Simulation summary

Formula, Space group, Functional, Result
WMo2Te6, P-6m2, optB88-vdW, cell volume 257.4 Å³; number of formula units Z 1
As3Pd4Se5, "R3, No. 146", r2SCAN, conventional cell volume (hexagonal axes) 703.8 Å³; number of atoms in the cell 36; volume per atom 19.55 Å³
BaPb2Te3, "P-3m1, No. 164", HSE06, unit cell volume 225.5 Å³; number of atoms in the cell 6; volume per atom 37.58 Å³
titanium dioxide, "Pmmn, No. 59", r2SCAN+D4, cell volume (6 atoms) 66.48 Å³
B6Si, "R-3m, No. 166", HSE06, "volume of the unit cell (hexagonal axes, Z = 6) 389.4 Å³"
InGa2As3, P63mc, PBE+D3(BJ), cell volume (12 atoms) 300.1 Å³; volume per atom 25.01 Å³
GeOZr3, "Cmcm, No. 63", PBEsol, conventional cell volume 326.7 Å³; number of formula units Z 4
InAsS3, Cmc21, rVV10, unit cell volume 453.3 Å³; number of formula units Z 4